Calculated properties

Task: estimate the revTPSS result for Cu3AsS4 (P-43m, no. 215).
Answer: unit cell volume 139.2 Å³ and number of formula units Z 1

Task: estimate the r2SCAN meta-GGA result for WSiO5 (P4/n).
Answer: unit-cell volume 168.0 Å³ and number of formula units Z 2